Crystal, Symmetry, Theory, Calculated bandgap [eV]
Al3Au2CuHf3, #189, r²SCAN, 0.0